Calculations on CsCl-type HfRu with DFT (PBEsol) yield a volume of the unit cell (2 atoms) of 32.85 Å³ and a volume per atom of 16.43 Å³.

With r2SCAN meta-GGA, we obtain for IrAu2Zn3 in Cmmm a volume of the unit cell (24 atoms) of 358.1 Å³.